First-principles data

r²SCAN run on CdPu2O8 (cadmium plutonium oxide) (space group C2/m) finished: distance to the next valence band of its spin = 0.01 eV
r²SCAN run on LiCmMo2O8 (space group I-4) finished: distance to the next valence band of its spin = 0.16 eV
r2SCAN+rVV10 run on Tl8NpS6 (thallium neptunium sulfide) (space group R-3) finished: distance to the next valence band of its spin = 0.00 eV
r²SCAN run on troilite (iron(II) sulfide) (space group P-62c) finished: distance to the next valence band of its spin = 0.00 eV
r²SCAN run on LiURuO6 (lithium uranium ruthenium oxide) (space group P-31c) finished: distance to the next valence band of its spin = 0.03 eV
r2SCAN+U+rVV10 run on Cs2LiCrI6 (cesium lithium chromium iodide) (space group P-3m1) finished: distance to the next valence band of its spin = 0.13 eV
r2SCAN+rVV10 run on Na3UGe2Se6 (space group C2/m) finished: distance to the next valence band of its spin = 0.00 eV
r2SCAN+U run on NiAlTeO6 (space group P42nm) finished: distance to the next valence band of its spin = 0.00 eV